With r2SCAN+rVV10, we obtain for SiBN:H glass (29 at.% Si, 42 at.% B, 13 at.% N and 16 at.% H, 2.162 g/cc) (remark: a learned potential made the glass) a system pressure of -0.7 GPa.